Zr₂Rh₃In (P3̄m1, No. 164) by DFT-r2SCAN → field gradient Vzz (In) 0.13 ×10²¹ V/m², field gradient's asymmetry (In) 0.00, quadrupole coupling size (In) 2.37 MHz, highest NQR line (In) 0.394 MHz
LaPt₂Ga (Pnma, No. 62) by DFT-r2SCAN → field gradient Vzz (La) -3.22 ×10²¹ V/m², field gradient's asymmetry (La) 0.52, quadrupole coupling size (La) 16.0 MHz, highest NQR line (La) 3.34 MHz, field gradient Vzz (Ga) 4.67 ×10²¹ V/m², field gradient's asymmetry (Ga) 0.90
SiAsTe3 (R-3) by r2SCAN+rVV10 → field gradient Vzz (Si) -3.04 ×10²¹ V/m², field gradient's asymmetry (Si) 0.00, field gradient Vzz (As) 3.39 ×10²¹ V/m², field gradient's asymmetry (As) 0.00, quadrupole coupling size (As) 25.5 MHz, highest NQR line (As) 12.8 MHz
Mg₃Pd₂CuIn₃ (P6̄2m, No. 189) by DFT-r2SCAN → field gradient Vzz (Mg) 0.80 ×10²¹ V/m², field gradient's asymmetry (Mg) 0.84, quadrupole coupling size (Mg) 3.85 MHz, highest NQR line (Mg) 1.04 MHz, field gradient Vzz (Pd) 0.82 ×10²¹ V/m², field gradient's asymmetry (Pd) 0.00
CsB₃H₈ (Cmcm, No. 63) by DFT-r2SCAN → field gradient Vzz (Cs) 0.96 ×10²¹ V/m², field gradient's asymmetry (Cs) 0.13, quadrupole coupling size (Cs) 0.080 MHz, highest NQR line (Cs) 0.017 MHz
ordered Cd₀.₅Zn₀.₅O (Cmc2₁, No. 36) by DFT-r2SCAN → field gradient Vzz (Cd) 5.12 ×10²¹ V/m², field gradient's asymmetry (Cd) 0.35, field gradient Vzz (Zn) -2.18 ×10²¹ V/m², field gradient's asymmetry (Zn) 0.41, quadrupole coupling size (Zn) 6.44 MHz, highest NQR line (Zn) 1.87 MHz
SrAl₂O(BO₃)₂ (R32, No. 155) by DFT-r2SCAN → field gradient Vzz (Sr) -5.76 ×10²¹ V/m², field gradient's asymmetry (Sr) 0.00, quadrupole coupling size (Sr) 42.5 MHz, highest NQR line (Sr) 7.08 MHz, field gradient Vzz (Al) -3.03 ×10²¹ V/m², field gradient's asymmetry (Al) 0.00
Ag₆HgF₁₂ (R3̄, No. 148) by DFT-r2SCAN → field gradient Vzz (Ag) -8.53 ×10²¹ V/m²
CsH₂SI (Pmma, No. 51) by r2SCAN+rVV10 → field gradient Vzz (I) -3.25 ×10²¹ V/m², field gradient's asymmetry (I) 0.73, quadrupole coupling size (I) 54.1 MHz, highest NQR line (I) 15.0 MHz
C₁₂H₁₁ClN₄O₄ (P1̄, No. 2) by r2SCAN+rVV10 → field gradient Vzz (Cl) 34.1 ×10²¹ V/m², field gradient's asymmetry (Cl) 0.18, quadrupole coupling size (Cl) 67.3 MHz, highest NQR line (Cl) 33.8 MHz
LiPb2PaS5 (Cmc21) by r2SCAN+rVV10 → field gradient Vzz (Li) 0.105 ×10²¹ V/m², field gradient's asymmetry (Li) 0.96, quadrupole coupling size (Li) 0.102 MHz, highest NQR line (Li) 0.058 MHz, field gradient Vzz (Pa) 24.1 ×10²¹ V/m², field gradient's asymmetry (Pa) 0.47
PrPtSn (Pnma) by DFT-r2SCAN → field gradient Vzz (Sn) 8.93 ×10²¹ V/m², field gradient's asymmetry (Sn) 0.13
CaBi₂NiO₆ (P2₁/c, No. 14) by r2SCAN+U → field gradient Vzz (Ca) -3.53 ×10²¹ V/m², field gradient's asymmetry (Ca) 0.65, quadrupole coupling size (Ca) 3.48 MHz, highest NQR line (Ca) 0.712 MHz, field gradient Vzz (Bi) -30.6 ×10²¹ V/m², field gradient's asymmetry (Bi) 0.51
Ta₁₄NbAl (Cmmm, No. 65) by DFT-r2SCAN → field gradient Vzz (Nb) 7.24 ×10²¹ V/m², field gradient's asymmetry (Nb) 0.26, quadrupole coupling size (Nb) 56.0 MHz, highest NQR line (Nb) 9.28 MHz, field gradient Vzz (Al) 0.23 ×10²¹ V/m², field gradient's asymmetry (Al) 0.24
Mg₂ZrCu (P4mm, No. 99) by DFT-r2SCAN → field gradient Vzz (Zr) 1.25 ×10²¹ V/m², field gradient's asymmetry (Zr) 0.00, quadrupole coupling size (Zr) 5.33 MHz, highest NQR line (Zr) 1.60 MHz, field gradient Vzz (Cu) -0.52 ×10²¹ V/m², field gradient's asymmetry (Cu) 0.00
CuPd₂Br₆ (C2/c, No. 15) by r2SCAN+U+rVV10 → field gradient Vzz (Cu) -5.00 ×10²¹ V/m², field gradient's asymmetry (Cu) 0.01, quadrupole coupling size (Cu) 26.6 MHz, highest NQR line (Cu) 13.3 MHz
GeSeS (Pmm2) by r2SCAN+rVV10 → field gradient Vzz (Ge) -0.52 ×10²¹ V/m², field gradient's asymmetry (Ge) 0.45, quadrupole coupling size (Ge) 2.49 MHz, highest NQR line (Ge) 0.408 MHz, field gradient Vzz (Se) -49.2 ×10²¹ V/m², field gradient's asymmetry (Se) 0.33
Y₂AgAu₄Ga₃ (P4̄m2, No. 115) by DFT-r2SCAN → field gradient Vzz (Y) 3.60 ×10²¹ V/m², field gradient's asymmetry (Y) 0.27, field gradient Vzz (Ag) -4.22 ×10²¹ V/m², field gradient's asymmetry (Ag) 0.00
RaAgAmSe₃ (Cmcm, No. 63) by r2SCAN+rVV10 → field gradient Vzz (Ag) -2.52 ×10²¹ V/m², field gradient's asymmetry (Ag) 0.61, field gradient Vzz (Ra) 2.21 ×10²¹ V/m², field gradient's asymmetry (Ra) 0.47
Gd₂Zr₂O₇ (C2/m, No. 12) by DFT-r2SCAN → field gradient Vzz (Gd) -14.7 ×10²¹ V/m², field gradient's asymmetry (Gd) 0.34, quadrupole coupling size (Gd) 451 MHz, highest NQR line (Gd) 229 MHz, field gradient Vzz (Zr) -3.42 ×10²¹ V/m², field gradient's asymmetry (Zr) 0.93
TaCoAl (P6̄2m, No. 189) by DFT-r2SCAN → field gradient Vzz (Ta) -21.4 ×10²¹ V/m², field gradient's asymmetry (Ta) 0.70, quadrupole coupling size (Ta) 1643 MHz, highest NQR line (Ta) 334 MHz, field gradient Vzz (Al) 1.54 ×10²¹ V/m², field gradient's asymmetry (Al) 0.05
BaSr₂Pt (Cc, No. 9) by DFT-r2SCAN → field gradient Vzz (Ba) -7.56 ×10²¹ V/m², field gradient's asymmetry (Ba) 0.35, quadrupole coupling size (Ba) 43.1 MHz, highest NQR line (Ba) 22.0 MHz
FeZnSb2 (P-3m1) by DFT-r2SCAN → field gradient Vzz (Sb) 5.48 ×10²¹ V/m², field gradient's asymmetry (Sb) 0.07, quadrupole coupling size (Sb) 72.0 MHz, highest NQR line (Sb) 21.6 MHz
Cu4Al (P21/m) by DFT-r2SCAN → field gradient Vzz (Al) 0.13 ×10²¹ V/m², field gradient's asymmetry (Al) 0.98, quadrupole coupling size (Al) 0.459 MHz, highest NQR line (Al) 0.122 MHz